formula, symmetry, case, theory, remark, result
Nb4PdAg, Cmmm, on the lattice of Zr4PdAg, r2SCAN+SOC, -, density of states within about 0.2 eV of the Fermi energy 1.766 states/eV per atom
Co2 Ru1 Ta1, "I4/mmm, No. 139", -, HSE06, -, density of states within about 0.2 eV of the Fermi energy 0.473 states/eV per atom; average Fermi velocity 4.956 10⁵ m/s
Sc2GaAl3, R-3m, -, PBEsol, -, density of states within about 0.2 eV of the Fermi energy 0.574 states/eV per atom; Hill shear modulus 73.17 GPa; polycrystalline Young's modulus (Hill) 173.9 GPa; C11 190.2 GPa; C12 43.15 GPa; C13 45.34 GPa
Al2 Cu1 Ru1, "P6_3mc, No. 186", -, r²SCAN, doubtful, density of states within about 0.2 eV of the Fermi energy 0.426 states/eV per atom
Ni3 Pd7, "C2/m, No. 12", -, LDA, -, density of states within about 0.2 eV of the Fermi energy 1.727 states/eV per atom; spin polarisation near the Fermi level -62.30 %; maximum site-projected spin moment 0.850 μB
Au3 Ca2 Si1, "Pmm2, No. 25", -, r²SCAN, -, density of states within about 0.2 eV of the Fermi energy 0.354 states/eV per atom; free-carrier plasma energy averaged over all directions 5.119 eV; orientationally averaged ρλ figure of merit 15.11 10⁻¹⁶ Ω m²
Y2GaAlC, P4/mmm, -, vdW-DF2, -, density of states within about 0.2 eV of the Fermi energy 0.272 states/eV per atom
Rh2 Ta3 V3 (10-10), "R32, No. 155", 10.0 Å slab, PBEsol, -, density of states within about 0.2 eV of the Fermi energy 1.165 states/eV per atom
Ge1 Ni2 Zr1, "P6_3/mmc, No. 194", +2.4% (0001) biaxial strain, PBEsol, -, density of states within about 0.2 eV of the Fermi energy 0.651 states/eV per atom; strain energy 17.25 meV/atom; mean in-plane stress σ∥ (positive = tensile) 8.072 GPa
CsCuF3, P4/mbm, -, r²SCAN, doubtful, density of states within about 0.2 eV of the Fermi energy 0.221 states/eV per atom
InB2NSb2, P3m1, -, LDA+SOC, -, density of states within about 0.2 eV of the Fermi energy 0.083 states/eV per atom
Ag1 Gd1 In1, "P-62m, No. 189", -, PBEsol, -, density of states within about 0.2 eV of the Fermi energy 0.548 states/eV per atom; spin polarisation near the Fermi level -15.83 %; maximum site-projected spin moment 6.813 μB
Ca2 Hf1 P3 Sb1 Zr1, "Pm, No. 6", -1% (001) biaxial strain, HSE03+SOC, -, density of states within about 0.2 eV of the Fermi energy 0.126 states/eV per atom; strain energy 2.043 meV/atom; mean in-plane stress σ∥ (positive = tensile) -1.437 GPa
Ge1 Pb6 Sn1, "Pmm2, No. 25", -, OFR2, -, density of states within about 0.2 eV of the Fermi energy 0.273 states/eV per atom
Ni3Ge4, C2/m, -, LDA, -, density of states within about 0.2 eV of the Fermi energy 0.407 states/eV per atom
In4 P3 Sb1, "Pm-3m, No. 221", at the lattice parameters of In4SbAs3, LAK, -, density of states within about 0.2 eV of the Fermi energy 0.625 states/eV per atom